Computed values

r²SCAN predicts that Hf4GaC3 [No. 194] has a principal EFG component V_zz at the Ga site of -16.4 ×10²¹ V/m², an asymmetry parameter of the electric field gradient at Ga of 0.00, a Ga NQCC (absolute value) of 67.8 MHz and a highest Ga NQR frequency of 33.9 MHz. r²SCAN gives In2RuO5 [No. 15] a maximum magnetic moment on an individual atom of 1.02 μB, a spontaneous magnetization of 0.00 T and a ferromagnetic stabilization energy relative to the lowest competing magnetic order of -111 meV per magnetic atom. r²SCAN gives ZrRuFeGe [No. 216] a volume per atom of 14.4 A^3/atom. r²SCAN predicts that BaMnS3 [No. 15] has a volume per atom of 22.4 A^3/atom. r²SCAN gives NdCo2As2 [No. 139] an elastic constant C11 of 237 GPa, an elastic constant C12 of 58.0 GPa, an elastic constant C13 of 84.5 GPa, an elastic constant C33 of 139 GPa, an elastic constant C44 of 82.0 GPa and an elastic constant C66 of 71.4 GPa. r2SCAN with HSE06 band edges gives a Ba interstitial in BaMo4O8(PO4)2 [No. 121] (remark: further charges may be stable) a N_unpaired (q = +2) of 0.00 and a N_unpaired (q = +1) of 1. HSE gives Na2PbCoO4 [No. 82] a maximum absolute local magnetic moment on Co (atomic-sphere integration) of 2.50 μB. r2SCAN+rVV10 predicts that manganese bismuth telluride (Bi2MnTe4) [No. 166] has a formation energy of -0.34 eV/atom. r²SCAN gives Zr6CoSi2 [No. 189] a density of electronic states at ε_F of 1.18 per eV per atom. r2SCAN+rVV10 predicts that SiB6CP6 [No. 160] has a shear modulus G of 177 GPa and an E-modulus of 398 GPa. r2SCAN+rVV10 predicts that Pb3CdSe4 [R-3m] has a basal-plane hole effective mass of 0.30 mₑ and a hole effective mass along the c axis of 0.24 mₑ. r²SCAN gives SrPdSnSi2 [I4mm] an unscreened free-electron (Drude) plasma energy of 5.31 eV, a lowest principal unscreened plasma frequency of 4.06 eV, a first (lowest) plasmon energy of 14.36 eV, an absorptance averaged over the solar spectrum in the opaque limit of 41 %, a light transmittance τ_v of a 10 nm layer of 27 % and a spectral width of the hyperbolic regime of 0.00 eV. r²SCAN gives calcium indium sulfide (CaIn2S4) [No. 63] an In NQCC (absolute value) of 225 MHz and a highest In NQR frequency of 37.4 MHz. r²SCAN gives La3Pd4Sb4 [Immm] a L* (CIELAB colour) of 72, a CIELAB a* of 3, a yellowness (b*) of 2 and a chroma C* of 4. r2SCAN+rVV10 gives Ge–As–Te glass (25 at.% Ge, 15 at.% As and 60 at.% Te) (remark: a learned potential made the glass; this method failed its lab check; its conductivities tend to be low) a vibrational thermal conductivity at 600 K in the Allen–Feldman model of 0.132 W m⁻¹ K⁻¹. r²SCAN gives CsRb2Np3O12 [No. 166] an energy above hull (E_hull) of 53 meV/atom, a cohesive energy of 5.33 eV/atom, a D_calc of 5.87 g/cc and an E_form (SOC) of -2.641 eV/atom. r2SCAN+rVV10 predicts that C15H13Cl2N5Zn [No. 15] has an energy above hull (E_hull) of 185 meV/atom, a cohesive energy of 4.99 eV/atom and a D_calc of 1.75 g/cc. r2SCAN+rVV10 gives a (010) slab of AgInTeS [No. 9] (InTeS-terminated, with Ag beneath) a mean tensile surface stress (τ_11 + τ_22)/2 of 0.5 N/m. a learned potential, harmonic, on a structure that the potential relaxed and DFT didn't predicts that LiPd3H4 [Pbam] has a wavenumber of the lowest-lying q = 0 optical phonon computed with an ML potential (negative for an unstable mode) of 24 cm-1, a highest Γ-point phonon frequency without LO-TO splitting (machine-learning potential) of 989 cm-1, a lowest vibrational wavenumber among modes that double the unit cell (machine-learned force field, negative when imaginary) of -66 cm-1, an imaginary soft-mode frequency from an ML potential (most negative value, 0 if none) of -66 cm-1 and a MLIP maximum phonon frequency of 990 cm-1. r2SCAN + SOC predicts that Na2(SH)Br [No. 11] has a magnitude of the valence-band spin splitting of 0.00 meV, a valence-band spin-splitting coefficient α of 0.00 eV Å, a conduction band spin-splitting energy of 0.00 meV and a linear spin-splitting coefficient of the conduction band of 0.00 eV Å. r²SCAN gives Nb3MoRu [No. 63] an elastic constant C44 of 85.2 GPa, an elastic constant C55 of 129 GPa and an elastic constant C66 of 84.2 GPa. HISS+SOC gives Ba2Rh [No. 164] a minimum optical phonon frequency ω_min at the Γ point (imaginary modes negative) of 30.74 cm-1. HSEsol gives ulexite (NaCaB5O6(OH)6·5H2O) a formation energy of -1.77 eV/atom. r2SCAN + SOC gives Hg2CdTe2Se [No. 36] (remark: The undoped crystal's own electrons and holes change the coefficient by 10 μV/K or more up to 10¹⁹ per cm³ at 300 K, up to 10²⁰ at 600 K and up to 10²⁰ at 900 K, and the second set's often at heavier doping and lower temperature too. Those values, of which some even have their sign reversed, hang on the gap, and on giving electrons and holes the same relaxation time. r2SCAN can close a real gap. HSE06 gives these bands a gap of 0.25 eV) an undoped electrical conductivity over relaxation time along the c axis at room temperature of 0.36 ×10¹⁸ per Ω m s, an undoped electrical conductivity over relaxation time along the c axis at 600 K of 1.1 ×10¹⁸ per Ω m s and an undoped electrical conductivity over relaxation time along the c axis at 900 K of 2.2 ×10¹⁸ per Ω m s. r²SCAN gives CeGdAs [No. 139] a L* (CIELAB colour) of 72, a CIELAB a* of 2, a yellowness (b*) of -1 and a chroma C* of 2. In experiments on undoped BeO (P63mc), the band gap is 10.4 eV. HSE12 predicts that Si substituting for O in wurtzite BeO [P63mc] (1 in 24) has a calculated width of the largest electronic gap close to E_F of 3.381 eV, a calculated energy gap between occupied and unoccupied states of 2.355 eV, a cell spin magnetic moment of 2 μB and a largest atomic spin magnetic moment of 0.549 μB. r2SCAN with HSE06 band edges gives a substitutional Be impurity at the B site in Al7BN8 [No. 8] (remark: further charges may be stable) an acceptor ionization energy (0/−1) of 1.06 eV and a (0/−1) thermodynamic transition level below the conduction band edge of 4.02 eV. r²SCAN gives RhPd2Ag [No. 123] a volume per atom of 15.3 A^3/atom. r2SCAN+rVV10 gives LiRaAs [P63/mmc] an electron DOS mass m_de of 0.22 mₑ, an effective density of states in the conduction band at room temperature of 2.5e+18 per cm³, an energy of the next conduction band above the lowest one of 1.40 eV, a hole effective mass of 0.68 mₑ, a density of states effective mass of holes of 1.1 mₑ and a VB effective density of states at room temperature of 2.8e+19 per cm³. r2SCAN+rVV10 predicts that HgC3NH4Cl2 [No. 2] has an electron m* at 16° relative to [1−10] of 1.3 mₑ, an electron m* at 25° relative to [110] of 2.8 mₑ and an electron effective mass at 7° from the normal to the ab plane of 5.8 mₑ. r²SCAN predicts that CaRh2B2 [No. 70] has a product of resistivity and electron mean free path along the least favourable axis of 67.2 ×10⁻¹⁶ Ω m². r2SCAN+rVV10 predicts that Mo2Te3 [P-1] has a D_calc of 7.52 g/cc, a signed distance to the hull of all other phases (positive above) of 45 meV/atom, a cohesive energy of 4.15 eV/atom and a N(E_F) of 0.39 per eV per atom.